First-principles data

DFT (r2SCAN) predicts that La2PdAgAs2O2 in P-4m2 (remark: metallic, and in good metals electrons carry most of the heat) has a Pugh's ratio B/G of 2.33, a P-wave velocity V_P of 4.24 km s⁻¹, a transverse sound velocity of 2.22 km s⁻¹, an average speed of sound of 2.48 km s⁻¹, a Debye temperature (Θ_D) of 276 K and a minimum phonon thermal conductivity of 0.68 W m⁻¹ K⁻¹.

DFT (r2SCAN) gives NiSi64 in R-3m a Pugh's ratio B/G of 1.44, a P-wave velocity V_P of 8.88 km s⁻¹, a transverse sound velocity of 5.33 km s⁻¹, an average speed of sound of 5.90 km s⁻¹, a Debye temperature (Θ_D) of 648 K and a minimum phonon thermal conductivity of 1.5 W m⁻¹ K⁻¹.

DFT (r2SCAN) gives Tl2TiO3 in Pnma a Pugh's ratio B/G of 1.74, a P-wave velocity V_P of 2.51 km s⁻¹, a transverse sound velocity of 1.43 km s⁻¹, an average speed of sound of 1.59 km s⁻¹, a Debye temperature (Θ_D) of 176 K and a minimum phonon thermal conductivity of 0.41 W m⁻¹ K⁻¹.

DFT (r2SCAN) gives GdCo9Si4 in I4/mcm (remark: metallic, and in good metals electrons carry most of the heat) a Pugh's ratio B/G of 2.64, a P-wave velocity V_P of 6.18 km s⁻¹, a transverse sound velocity of 3.10 km s⁻¹, an average speed of sound of 3.48 km s⁻¹, a Debye temperature (Θ_D) of 451 K and a minimum phonon thermal conductivity of 1.3 W m⁻¹ K⁻¹.

DFT (r2SCAN) predicts that Sc5MgAg6 in Immm (remark: metallic, and in good metals electrons carry most of the heat) has a Pugh's ratio B/G of 2.59, a P-wave velocity V_P of 4.48 km s⁻¹, a transverse sound velocity of 2.26 km s⁻¹, an average speed of sound of 2.54 km s⁻¹, a Debye temperature (Θ_D) of 280 K and a minimum phonon thermal conductivity of 0.69 W m⁻¹ K⁻¹.

DFT (r2SCAN) gives La2In3Ge2 in C2/m (remark: metallic, and in good metals electrons carry most of the heat) a Pugh's ratio B/G of 1.64, a P-wave velocity V_P of 3.96 km s⁻¹, a transverse sound velocity of 2.29 km s⁻¹, an average speed of sound of 2.55 km s⁻¹, a Debye temperature (Θ_D) of 257 K and a minimum phonon thermal conductivity of 0.55 W m⁻¹ K⁻¹.

DFT (r2SCAN) gives Hg3Tl in Pm-3m (remark: metallic, and in good metals electrons carry most of the heat) a Pugh's ratio B/G of 9.64, a P-wave velocity V_P of 1.60 km s⁻¹, a transverse sound velocity of 0.48 km s⁻¹, an average speed of sound of 0.55 km s⁻¹, a Debye temperature (Θ_D) of 54 K and a minimum phonon thermal conductivity of 0.16 W m⁻¹ K⁻¹.

DFT (r2SCAN) predicts that Mg2HfSnO6 in R3 has a Pugh's ratio B/G of 1.76, a P-wave velocity V_P of 6.87 km s⁻¹, a transverse sound velocity of 3.91 km s⁻¹, an average speed of sound of 4.34 km s⁻¹, a Debye temperature (Θ_D) of 577 K and a minimum phonon thermal conductivity of 1.6 W m⁻¹ K⁻¹.

DFT (r2SCAN) predicts that Zr8Cu in I4/mmm (remark: metallic, and in good metals electrons carry most of the heat) has a Pugh's ratio B/G of 4.45, a P-wave velocity V_P of 4.21 km s⁻¹, a transverse sound velocity of 1.75 km s⁻¹, an average speed of sound of 1.98 km s⁻¹, a Debye temperature (Θ_D) of 211 K and a minimum phonon thermal conductivity of 0.55 W m⁻¹ K⁻¹.

DFT (r2SCAN) predicts that Y2Pt9Bi in P4/mmm (remark: metallic, and in good metals electrons carry most of the heat) has a Pugh's ratio B/G of 3.15, a P-wave velocity V_P of 3.93 km s⁻¹, a transverse sound velocity of 1.86 km s⁻¹, an average speed of sound of 2.09 km s⁻¹, a Debye temperature (Θ_D) of 240 K and a minimum phonon thermal conductivity of 0.64 W m⁻¹ K⁻¹.

r2SCAN+U+rVV10 gives Tl3FeCl5 in I422 a Pugh's ratio B/G of 2.34, a P-wave velocity V_P of 2.56 km s⁻¹, a transverse sound velocity of 1.34 km s⁻¹, an average speed of sound of 1.49 km s⁻¹, a Debye temperature (Θ_D) of 147 K and a minimum phonon thermal conductivity of 0.32 W m⁻¹ K⁻¹.

DFT (r2SCAN) gives Gd3WO6(BO3) in P63 a Pugh's ratio B/G of 2.15, a P-wave velocity V_P of 5.27 km s⁻¹, a transverse sound velocity of 2.82 km s⁻¹, an average speed of sound of 3.15 km s⁻¹, a Debye temperature (Θ_D) of 407 K and a minimum phonon thermal conductivity of 1.1 W m⁻¹ K⁻¹.

DFT (r2SCAN) predicts that ZrTi6Sn4 in R-3m (remark: metallic, and in good metals electrons carry most of the heat) has a Pugh's ratio B/G of 2.24, a P-wave velocity V_P of 5.12 km s⁻¹, a transverse sound velocity of 2.71 km s⁻¹, an average speed of sound of 3.03 km s⁻¹, a Debye temperature (Θ_D) of 335 K and a minimum phonon thermal conductivity of 0.81 W m⁻¹ K⁻¹.

DFT (r2SCAN) gives Cs2NaAl3F12 in R-3m a Pugh's ratio B/G of 2.02, a P-wave velocity V_P of 4.88 km s⁻¹, a transverse sound velocity of 2.67 km s⁻¹, an average speed of sound of 2.97 km s⁻¹, a Debye temperature (Θ_D) of 364 K and a minimum phonon thermal conductivity of 0.96 W m⁻¹ K⁻¹.

DFT (r2SCAN) predicts that CaMnSn in P4/nmm has a Pugh's ratio B/G of 1.43, a P-wave velocity V_P of 4.46 km s⁻¹, a transverse sound velocity of 2.69 km s⁻¹, an average speed of sound of 2.97 km s⁻¹, a Debye temperature (Θ_D) of 302 K and a minimum phonon thermal conductivity of 0.64 W m⁻¹ K⁻¹.

DFT (r2SCAN) gives SrYNi2Ge4 in Amm2 (remark: metallic, and in good metals electrons carry most of the heat) a Pugh's ratio B/G of 1.89, a P-wave velocity V_P of 4.91 km s⁻¹, a transverse sound velocity of 2.74 km s⁻¹, an average speed of sound of 3.05 km s⁻¹, a Debye temperature (Θ_D) of 342 K and a minimum phonon thermal conductivity of 0.82 W m⁻¹ K⁻¹.

DFT (r2SCAN) predicts that Pd4Cu2Ag in R-3m (remark: metallic, and in good metals electrons carry most of the heat) has a Pugh's ratio B/G of 3.21, a P-wave velocity V_P of 4.61 km s⁻¹, a transverse sound velocity of 2.16 km s⁻¹, an average speed of sound of 2.43 km s⁻¹, a Debye temperature (Θ_D) of 298 K and a minimum phonon thermal conductivity of 0.84 W m⁻¹ K⁻¹.

r2SCAN+rVV10 gives tetragonal CsAuI3 perovskite a Pugh's ratio B/G of 2.28, a P-wave velocity V_P of 2.12 km s⁻¹, a transverse sound velocity of 1.11 km s⁻¹, an average speed of sound of 1.24 km s⁻¹, a Debye temperature (Θ_D) of 108 K and a minimum phonon thermal conductivity of 0.20 W m⁻¹ K⁻¹.

DFT (r2SCAN) gives Ca8AgIn2 in C2/m (remark: metallic, and in good metals electrons carry most of the heat) a Pugh's ratio B/G of 1.71, a P-wave velocity V_P of 3.94 km s⁻¹, a transverse sound velocity of 2.26 km s⁻¹, an average speed of sound of 2.51 km s⁻¹, a Debye temperature (Θ_D) of 233 K and a minimum phonon thermal conductivity of 0.46 W m⁻¹ K⁻¹.

r2SCAN+rVV10 predicts that LiC12 in P6/mmm (remark: metallic, and in good metals electrons carry most of the heat) has a Pugh's ratio B/G of 1.45, a P-wave velocity V_P of 11.9 km s⁻¹, a transverse sound velocity of 7.14 km s⁻¹, an average speed of sound of 7.90 km s⁻¹, a Debye temperature (Θ_D) of 1154 K and a minimum phonon thermal conductivity of 3.5 W m⁻¹ K⁻¹.

DFT (r2SCAN) predicts that Sc5Ag4Ga in P4/mmm (remark: metallic, and in good metals electrons carry most of the heat) has a Pugh's ratio B/G of 2.46, a P-wave velocity V_P of 4.72 km s⁻¹, a transverse sound velocity of 2.43 km s⁻¹, an average speed of sound of 2.72 km s⁻¹, a Debye temperature (Θ_D) of 300 K and a minimum phonon thermal conductivity of 0.73 W m⁻¹ K⁻¹.

DFT (r2SCAN) predicts that PbCu4(AsO4)3 in P-1 has a Pugh's ratio B/G of 2.20, a P-wave velocity V_P of 4.73 km s⁻¹, a transverse sound velocity of 2.51 km s⁻¹, an average speed of sound of 2.81 km s⁻¹, a Debye temperature (Θ_D) of 361 K and a minimum phonon thermal conductivity of 1.0 W m⁻¹ K⁻¹.

DFT (r2SCAN) predicts that Rh3IrGa4 in P4/mmm (remark: metallic, and in good metals electrons carry most of the heat) has a Pugh's ratio B/G of 3.31, a P-wave velocity V_P of 5.08 km s⁻¹, a transverse sound velocity of 2.36 km s⁻¹, an average speed of sound of 2.66 km s⁻¹, a Debye temperature (Θ_D) of 331 K and a minimum phonon thermal conductivity of 0.96 W m⁻¹ K⁻¹.

DFT (r2SCAN) gives Na2WTe4O12 in C2/c a Pugh's ratio B/G of 1.81, a P-wave velocity V_P of 3.47 km s⁻¹, a transverse sound velocity of 1.95 km s⁻¹, an average speed of sound of 2.17 km s⁻¹, a Debye temperature (Θ_D) of 266 K and a minimum phonon thermal conductivity of 0.69 W m⁻¹ K⁻¹.

DFT (r2SCAN) gives CuVS3 in Pnma a Pugh's ratio B/G of 2.02, a P-wave velocity V_P of 4.65 km s⁻¹, a transverse sound velocity of 2.54 km s⁻¹, an average speed of sound of 2.83 km s⁻¹, a Debye temperature (Θ_D) of 322 K and a minimum phonon thermal conductivity of 0.79 W m⁻¹ K⁻¹.

DFT (r2SCAN) predicts that SrPt2Cd4 in P42/mnm (remark: metallic, and in good metals electrons carry most of the heat) has a Pugh's ratio B/G of 3.38, a P-wave velocity V_P of 3.35 km s⁻¹, a transverse sound velocity of 1.54 km s⁻¹, an average speed of sound of 1.74 km s⁻¹, a Debye temperature (Θ_D) of 185 K and a minimum phonon thermal conductivity of 0.46 W m⁻¹ K⁻¹.

DFT (r2SCAN) gives Zr3Ni2RuGa3 in P-62m (remark: metallic, and in good metals electrons carry most of the heat) a Pugh's ratio B/G of 2.07, a P-wave velocity V_P of 5.66 km s⁻¹, a transverse sound velocity of 3.07 km s⁻¹, an average speed of sound of 3.42 km s⁻¹, a Debye temperature (Θ_D) of 405 K and a minimum phonon thermal conductivity of 1.0 W m⁻¹ K⁻¹.

DFT (r2SCAN) gives Ta3Ru5 in Cmmm (remark: metallic, and in good metals electrons carry most of the heat) a Pugh's ratio B/G of 2.35, a P-wave velocity V_P of 5.54 km s⁻¹, a transverse sound velocity of 2.89 km s⁻¹, an average speed of sound of 3.23 km s⁻¹, a Debye temperature (Θ_D) of 388 K and a minimum phonon thermal conductivity of 1.0 W m⁻¹ K⁻¹.

r2SCAN+U predicts that Rb3NiF7 in P4/mbm has a Pugh's ratio B/G of 2.33, a P-wave velocity V_P of 3.48 km s⁻¹, a transverse sound velocity of 1.82 km s⁻¹, an average speed of sound of 2.03 km s⁻¹, a Debye temperature (Θ_D) of 237 K and a minimum phonon thermal conductivity of 0.61 W m⁻¹ K⁻¹.

DFT (r2SCAN) gives Y4PdPt5 in C2/m (remark: metallic, and in good metals electrons carry most of the heat) a Pugh's ratio B/G of 3.14, a P-wave velocity V_P of 3.93 km s⁻¹, a transverse sound velocity of 1.86 km s⁻¹, an average speed of sound of 2.09 km s⁻¹, a Debye temperature (Θ_D) of 228 K and a minimum phonon thermal conductivity of 0.57 W m⁻¹ K⁻¹.

r2SCAN+U predicts that SrV2SbO8 in C2/m (remark: metallic, and in good metals electrons carry most of the heat) has a Pugh's ratio B/G of 1.62, a P-wave velocity V_P of 4.87 km s⁻¹, a transverse sound velocity of 2.84 km s⁻¹, an average speed of sound of 3.15 km s⁻¹, a Debye temperature (Θ_D) of 380 K and a minimum phonon thermal conductivity of 0.97 W m⁻¹ K⁻¹.

DFT (r2SCAN) predicts that Fe3Pt4Ga in Pmmm (remark: metallic, and in good metals electrons carry most of the heat) has a Pugh's ratio B/G of 2.85, a P-wave velocity V_P of 4.53 km s⁻¹, a transverse sound velocity of 2.22 km s⁻¹, an average speed of sound of 2.49 km s⁻¹, a Debye temperature (Θ_D) of 306 K and a minimum phonon thermal conductivity of 0.85 W m⁻¹ K⁻¹.